MS-PBEl predicts that the Ag-Pb compound Ag4Pb (C2/m, No. 12) (remark: doubtful: the cells may differ in a second way, such as a distortion that only some of them made, so their differences needn't come from the stated change) has a cell volume V (10 atoms) of 194.1 Å³ and a volume per atom of 19.41 Å³.
GGA-PBEsol predicts that InGeTe2 (P4/mmm, No. 123) has a unit-cell volume of 109.7 Å³ and a number of atoms in the cell of 4.
GFN1-xTB (tight binding) gives In5P3As2 (R3m, No. 160) a unit cell volume (hexagonal axes) of 813.9 Å³, a number of formula units Z of 3 and a volume per atom of 27.13 Å³.
HSE gives HfTaCd (P4/nmm) a unit cell volume of 123.5 Å³ and a number of formula units Z of 2.